Task: estimate the r²SCAN result for Li₈SrAl₄ (I4/mmm, #139).
Answer: atomic volume 19.8 Å³/atom

Q: What does r²SCAN+U and HSE06 give for MgNiFe₄O₈ (R3m, #160)?
A: The static dielectric constant ε0 is 13.6.

Task: estimate the r²SCAN+U result for CsPu₃F₉ (P6̄m2, #187).
Answer: calculated band-gap energy 1.14 eV

Task: estimate the r²SCAN+rVV10 with HSE06 band edges result for a Sb-on-In antisite in ordered In₀.₇₅Al₀.₂₅Sb (I4̄2m, #121) (site 4d at 0 0.5 0.25) (remark: further charges may be stable).
Answer: number of unpaired spins in charge state +2 0.00, number of unpaired spins in charge state +1 1 and number of unpaired spins in charge state 0 0.00

Q: What does DFT-LDA give for Y₂H₂TeSe₃ (Pm, #6) (remark: doubtful: it includes the strain energy of another functional's geometry)?
A: The formation enthalpy is -1.05 eV atom⁻¹.

Task: estimate the WC result for Sc₂Ru₃Co (R3̄m, #166) (+2% uniaxial strain along [0001]).
Answer: magnetic moment 0.07 Bohr magnetons per atom

Task: estimate the r²SCAN+rVV10 result for BaAg2SnTe3S (P1).
Answer: K/G 2.79, longitudinal wave velocity 2.78 km s⁻¹, shear-wave speed cs 1.37 km s⁻¹, vm 1.54 km s⁻¹, Debye temperature 145 K and κL,min 0.31 W/m-K

Q: What does r²SCAN+rVV10 give for CsPH2 (Imm2) (remark: elastically unstable)?
A: The elastic modulus c44 is -1.1 GPa, the elastic modulus c55 is 0.8 GPa and the elastic modulus c66 is 12.7 GPa.

Task: estimate the r²SCAN+U result for Sr₂CoInO₅ (Cmc2₁, #36) (at 600 K).
Answer: phonon frequency below which 50% of the heat is carried 61 cm⁻¹ and phonon frequency below which 90% of the heat is carried 232 cm⁻¹

Q: What does GGA-PBEsol give for Cd₄MgSTe₄ (R3m, #160)?
A: The Debye temperature from elastic wave velocities is 170.1 K.

Q: What does r²SCAN give for Ho₄Ir₇Ge₆ (Im3̄m, #229)?
A: The elastic modulus c11 is 306 GPa, the elastic modulus c12 is 112 GPa and the elastic modulus c44 is 115 GPa.

Task: estimate the HSE result for a vacant O site in BaZn₃V₂O₈(OH)₂ (R3̄m, #166) (site 18h at 0.16 0.84 0.56) (remark: By its imaginary polar vibration the perfect crystal would distort at 0 K, and these numbers are for the undistorted form).
Answer: E(2+/+) - E_VBM 3.00 eV and E_CBM - E(2+/+) 1.66 eV

Q: What does HSE give for a neutral Ag-on-Sn antisite (site 1 of 3) in Sr2Ir3AgSn4 (P-4m2) (30-atom cell, from the pure elements) (remark: doubtful: it includes the strain energy of another functional's geometry)?
A: The E_form is 1.61 eV.

Q: What does r²SCAN+U give for PbZnNiO₄ (Imma, #74)?
A: The electron effective mass along [001] is 0.23 m₀, the conduction-band effective mass along a is 0.25 m₀ and the effective electron mass in the b direction is 0.29 m₀.

Q: What does r²SCAN+rVV10 give for the monoclinic SrBi₂O₄ (100)/cubic zinc gallate (110) interface?
A: The separation work is 0.84 J/m^2, the shortest interfacial contact distance is 1.91 Å and the potential step due to the interface dipole is -1.25 eV.

Q: What does r²SCAN+U give for NiInGaF6 (P312)?
A: The magnetic moment is 0.22 Bohr magnetons per atom.

Task: estimate the r²SCAN result for ScZr8 (I4/mmm).
Answer: ⟨q_Bader⟩(Sc) 1.16 e and ⟨q_Bader⟩(Zr) -0.14 e

Task: estimate the r²SCAN+rVV10 result for K₄GaCl₅ (I4/m, #87).
Answer: electron band mass 0.68 m₀

Q: What does r²SCAN give for glaserite-type Tl₂MoO₄ (P3̄m1, #164)?
A: The electronic part of the relative permittivity at the r²SCAN level is 4.40.

Task: estimate the r²SCAN result for BaLaAgSi3 (Fmmm).
Answer: lightness (L*) 73, CIELAB a* -4, CIE 1976 b* coordinate 1 and metric chroma C*ab 4

Task: estimate the HSE result for AgCuVSO₃ (P1, #1).
Answer: DOS near EF (about ±0.2 eV) 0.162 states/eV per atom

Q: What does r²SCAN give for Ta₆TiC₇ (R3̄m, #166)?
A: The DOS near EF (about ±0.4 eV) is 0.295 states/eV per atom.

Task: estimate the r²SCAN result for Ca₃AgAu₂ (Cmmm, #65).
Answer: Ca-3d N(EF) per eV per Ca atom 0.75, Ag-4d N(EF) per eV per Ag atom 0.032 and Au-5d N(EF) per eV per Au atom 0.049

Task: estimate the r²SCAN result for Ba₂Pd₁₂Bi₇ (P3̄, #147).
Answer: average atomic basin volume of barium from Bader analysis 26.4 Å³, average atomic basin volume of palladium from Bader analysis 20.3 Å³ and average atomic basin volume of bismuth from Bader analysis 24.4 Å³

Task: estimate the r²SCAN+rVV10 result for CsMnPuS₃ (Cmcm, #63).
Answer: E above hull 11 meV atom⁻¹, cohesion energy 4.56 eV atom⁻¹, calculated density 5.21 g/cm^3 and ΔHf (incl. SOC) -1.680 eV atom⁻¹

Task: estimate the r²SCAN with HSE06's shift result for (HfO₂)₀.₇(SiO₂)₀.₃ glass (remark: a learned potential made the glass).
Answer: calculated optical band gap (Tauc) 5.673 eV and optical constant n at 633 nm 1.915

Task: estimate the r²SCAN with the coupling to phonons result for LiB (R3̄m, #166) (spin-orbit: if heavy).
Answer: Sommerfeld constant from r2SCAN with any spin-orbit coupling correction included 1.24 mJ/(mol K²)

Q: What does r²SCAN+rVV10 give for C₁₀H₁₂N₄O₅S (P1, #1)?
A: The principal component of the electric field gradient at the sulfur site is -18.9 ×10²¹ V/m², the EFG asymmetry parameter η at the S site is 0.96, the S quadrupolar coupling magnitude is 31.8 MHz and the position of the highest-frequency peak in the sulfur NQR spectrum is 18.2 MHz.

Q: What does HSE give for cristobalite-type BPO₄ (I4̄, #82) (temperature: 300)?
A: The HSE06 lattice thermal conductivity κ_lat in the c direction at 300 K from the phonon Boltzmann equation is 42.94 W/m-K.

Q: What does r²SCAN give for KTl₃UO₅ (Cm, #8)?
A: The compression modulus is 36 GPa.

Task: estimate the r²SCAN+rVV10 result for a random alloy of CdSe0.9Te0.1 (P63mc).
Answer: enthalpy of mixing 3.9 meV atom⁻¹, regular-solution coefficient of the mixing energy 0.087 eV per shared site, calculated density 5.62 g/cm^3 and (V − V_Vegard)/V_Vegard -0.1 %

Task: estimate the HSE result for Ba2YPaO6 (Fm-3m).
Answer: calculated band-gap energy 5.54 eV